* rhombohedral silver aluminum disulfide [R3m, #160]: r2SCAN shifted to the HSE06 gap static index of refraction (electronic only) 2.55, ε<sub>inf</sub> 6.50, n at 589 nm 2.69, long-wavelength Δn 0.214, birefringence at 589 nm 0.260, Abbe number V<sub>d</sub> 13; vs experiment: AgAlS2 (chalcopyrite, I-42d): refractive index = 2.3